First-principles data

| compound | symmetry | functional | result |
|---|---|---|---|
| cobalt titanium vanadium oxide CoTiV4O12 | C2 | r2SCAN+U | quadrupole coupling size (Ti) 12.6 MHz; highest NQR line (Ti) 2.62 MHz |
| NiCu4Zn intermetallic | C2/m | r²SCAN | quadrupole coupling size (Zn) 5.86 MHz; highest NQR line (Zn) 1.76 MHz |
| titanium tantalum niobium carbide Ti3Ta2NbC6 | C2/m | r²SCAN | quadrupole coupling size (Nb) 5.97 MHz; highest NQR line (Nb) 0.989 MHz |
| BaSrCa2Zn intermetallic | P4/mmm | r²SCAN | quadrupole coupling size (Ca) 3.60 MHz; highest NQR line (Ca) 0.769 MHz |
| BaMg2RuGa | P4/mmm | r²SCAN | quadrupole coupling size (Mg) 16.6 MHz; highest NQR line (Mg) 4.93 MHz; field gradient Vzz (Ru) -3.93 ×10²¹ V/m²; field gradient's asymmetry (Ru) 0.00; quadrupole coupling size (Ru) 43.7 MHz; highest NQR line (Ru) 13.1 MHz |
| Mg7Zn2In2 intermetallic | C2/m | r²SCAN | quadrupole coupling size (In) 123 MHz; highest NQR line (In) 20.4 MHz |
| scandium hafnium germanide ScHf2Ge2 | P4/mbm | r²SCAN | quadrupole coupling size (Hf) 615 MHz; highest NQR line (Hf) 130 MHz; field gradient Vzz (Ge) 6.84 ×10²¹ V/m²; field gradient's asymmetry (Ge) 0.09; quadrupole coupling size (Ge) 32.4 MHz; highest NQR line (Ge) 5.40 MHz |
| Mg2Ni3Sn3 intermetallic | P6_3/mcm | r²SCAN | quadrupole coupling size (Ni) 6.76 MHz; highest NQR line (Ni) 3.73 MHz; field gradient Vzz (Sn) 17.4 ×10²¹ V/m²; field gradient's asymmetry (Sn) 0.84 |
| cesium potassium copper arsenide CsK3Cu2As2 | Pm | r2SCAN+rVV10 | quadrupole coupling size (Cu) 48.9 MHz; highest NQR line (Cu) 24.5 MHz |
| PaTc2Ga intermetallic | P4/mmm | r²SCAN | quadrupole coupling size (Ga) 12.3 MHz; highest NQR line (Ga) 6.14 MHz |
| Sr2CuO2F | R-3m | r²SCAN | quadrupole coupling size (Cu) 52.0 MHz; highest NQR line (Cu) 26.0 MHz; field gradient Vzz (O) 6.41 ×10²¹ V/m²; field gradient's asymmetry (O) 0.00; quadrupole coupling size (O) 3.97 MHz; highest NQR line (O) 1.19 MHz |
| Sc4Ni2Ru | R-3m | r²SCAN | quadrupole coupling size (Ru) 7.22 MHz; highest NQR line (Ru) 2.17 MHz |
| copper tantalum selenide Cu2TaSe4 | P-42m | r2SCAN+rVV10 | quadrupole coupling size (Ta) 1108 MHz; highest NQR line (Ta) 237 MHz; field gradient Vzz (Se) -12.3 ×10²¹ V/m²; field gradient's asymmetry (Se) 0.17 |
| MgMn2(BO3)2 | R-3 | r2SCAN+U | quadrupole coupling size (Mn) 13.6 MHz; highest NQR line (Mn) 4.08 MHz; field gradient Vzz (B) 2.79 ×10²¹ V/m²; field gradient's asymmetry (B) 0.00; quadrupole coupling size (B) 2.74 MHz; highest NQR line (B) 1.37 MHz |
| Ag2CuAsO4 | P1 | r²SCAN | quadrupole coupling size (As) 23.3 MHz; highest NQR line (As) 13.1 MHz |
| strontium neptunium zirconium sulfide Sr2NpZrS6 | P2_1/c | r2SCAN+rVV10 | quadrupole coupling size (Zr) 8.78 MHz; highest NQR line (Zr) 2.53 MHz |
| C2H18CoN2O12S2 | P-1 | r2SCAN+U+rVV10 | quadrupole coupling size (Co) 93.0 MHz; highest NQR line (Co) 18.3 MHz; field gradient Vzz (C) 3.46 ×10²¹ V/m²; field gradient's asymmetry (C) 0.37; field gradient Vzz (S) 1.10 ×10²¹ V/m²; field gradient's asymmetry (S) 0.60 |
| Hf4CoNi intermetallic | I422 | r²SCAN | quadrupole coupling size (Co) 11.1 MHz; highest NQR line (Co) 2.38 MHz; field gradient Vzz (Ni) 0.19 ×10²¹ V/m²; field gradient's asymmetry (Ni) 0.00; quadrupole coupling size (Ni) 0.760 MHz; highest NQR line (Ni) 0.380 MHz |
| LaScTeO6 | P-31c | r²SCAN | quadrupole coupling size (O) 6.29 MHz; highest NQR line (O) 1.88 MHz |
| CaMgCu10 | Pmmm | r²SCAN | quadrupole coupling size (Mg) 8.12 MHz; highest NQR line (Mg) 2.44 MHz |
| Er2Ni2Ga | Immm | r²SCAN | quadrupole coupling size (Ga) 23.1 MHz; highest NQR line (Ga) 12.6 MHz |
| ordered Hf0.5Ti0.5Au3 | C2/m | r²SCAN | quadrupole coupling size (Ti) 24.6 MHz; highest NQR line (Ti) 5.26 MHz |
| BaNiPdGe2 | I-4m2 | r²SCAN | quadrupole coupling size (Pd) 77.3 MHz; highest NQR line (Pd) 23.2 MHz; field gradient Vzz (Ge) 7.79 ×10²¹ V/m²; field gradient's asymmetry (Ge) 0.20; quadrupole coupling size (Ge) 36.9 MHz; highest NQR line (Ge) 6.13 MHz |
| CsScPuBr6 | P312 | r2SCAN+U | quadrupole coupling size (Sc) 10.2 MHz; highest NQR line (Sc) 2.11 MHz; field gradient Vzz (Br) -10.6 ×10²¹ V/m²; field gradient's asymmetry (Br) 0.71; quadrupole coupling size (Br) 79.0 MHz; highest NQR line (Br) 42.7 MHz |